First-principles data

formula & space group & case & expt. & theory & calculated E$_g$ [eV] \\
\hline
Ga3 In1 La4(11$\bar{2}$0) & No. 166 & film thickness 10.6 Å & - & HSE06 & 0.00 \\
Ac3 O3 Tl1 & No. 12 & - & - & HSE06 & 0.00 \\
Sc3CoRu2Ga3 & P-62m & - & - & r2SCAN & 0.00 \\
K1 Li1 Te3 Th1 & No. 63 & - & - & r2SCAN+rVV10 & 1.91 \\
CuC$_3$H$_6$S$_3$I & No. 2 & - & - & HSE06 & 2.14 \\
S1 Te1 Y2 & No. 166 & - & - & MS0 & 0.00 \\
Ge3 Li1 P3 & No. 55 & - & - & HSE06 & 1.42 \\
GaCr2Te4 & Fd-3m & - & - & HSE06 & 0.00 \\
Ag1 F8 Zn3 & No. 8 & - & - & HSE06 & 2.35 \\
Y2MnIr3 & P63/mmc & - & - & r2SCAN & 0.00 \\
Ge1 Lu2 Mg1 O6 & No. 146 & under biaxial strain of +2.4% in the (0001) plane, other dimensions fixed & - & PBEsol+D3(BJ) & 3.63 \\
Te (tellurium) & No. 152 & ε_[0001] = +0.5%, uniaxial & unstrained Te (hexagonal, P3121): band gap = 0.34 eV & r2SCAN & 0.50 \\